Computed values

According to r2SCAN+U, perovskite scandium chromite (300 K) has a cubic force at classical thermal amplitudes (% of harmonic) of 14, a percent 4-phonon contribution to τ⁻¹ of heat-carrying phonons of 16 and a 100 × κ_C/(κ_P + κ_C) of 11.
According to r2SCAN+rVV10, CdGa4Sb4Se in R3m, No. 160 (600 K) has a cubic force at classical thermal amplitudes (% of harmonic) of 26, a percent 4-phonon contribution to τ⁻¹ of heat-carrying phonons of 30 and a 100 × κ_C/(κ_P + κ_C) of 3.
At the r²SCAN level, lithium indium tungstate (LiInW2O8) in C2/c, No. 15 (300 K) shows a cubic force at classical thermal amplitudes (% of harmonic) of 14, a percent 4-phonon contribution to τ⁻¹ of heat-carrying phonons of 7 and a 100 × κ_C/(κ_P + κ_C) of 11.
According to r2SCAN+U, B2MnO6Sr2 in C2/m, No. 12 (300 K) has a cubic force at classical thermal amplitudes (% of harmonic) of 14, a percent 4-phonon contribution to τ⁻¹ of heat-carrying phonons of 9 and a 100 × κ_C/(κ_P + κ_C) of 11.
According to r²SCAN, O6PtScTa in P42nm, No. 102 (600 K) has a cubic force at classical thermal amplitudes (% of harmonic) of 20, a percent 4-phonon contribution to τ⁻¹ of heat-carrying phonons of 8 and a 100 × κ_C/(κ_P + κ_C) of 8.
At the r²SCAN level, Ruddlesden-Popper Al2O7Sm2Sr (600 K) shows a cubic force at classical thermal amplitudes (% of harmonic) of 16, a percent 4-phonon contribution to τ⁻¹ of heat-carrying phonons of 21 and a 100 × κ_C/(κ_P + κ_C) of 23.
According to r²SCAN, O3Sr2Zn in Pnma, No. 62 (300 K) has a cubic force at classical thermal amplitudes (% of harmonic) of 20, a percent 4-phonon contribution to τ⁻¹ of heat-carrying phonons of 5 and a 100 × κ_C/(κ_P + κ_C) of 9.
At the r²SCAN level, copper(II) tungstate (CuWO4) in P-1, No. 2 (600 K) shows a cubic force at classical thermal amplitudes (% of harmonic) of 20, a percent 4-phonon contribution to τ⁻¹ of heat-carrying phonons of 15 and a 100 × κ_C/(κ_P + κ_C) of 15.
According to r²SCAN, CuLa2OP2 in C2/m, No. 12 (300 K) has a cubic force at classical thermal amplitudes (% of harmonic) of 18, a percent 4-phonon contribution to τ⁻¹ of heat-carrying phonons of 5 and a 100 × κ_C/(κ_P + κ_C) of 3.
According to r²SCAN, BaO5Tm2Zn in Pnma, No. 62 (600 K) has a cubic force at classical thermal amplitudes (% of harmonic) of 20, a percent 4-phonon contribution to τ⁻¹ of heat-carrying phonons of 10 and a 100 × κ_C/(κ_P + κ_C) of 28.
At the r²SCAN level, BaBiF7Mg in P21/c, No. 14 (300 K) shows a cubic force at classical thermal amplitudes (% of harmonic) of 21, a percent 4-phonon contribution to τ⁻¹ of heat-carrying phonons of 15 and a 100 × κ_C/(κ_P + κ_C) of 64.
According to r2SCAN+rVV10, Au2Se2Sr in I41/amd, No. 141 (300 K) has a cubic force at classical thermal amplitudes (% of harmonic) of 26, a percent 4-phonon contribution to τ⁻¹ of heat-carrying phonons of 30 and a 100 × κ_C/(κ_P + κ_C) of 17.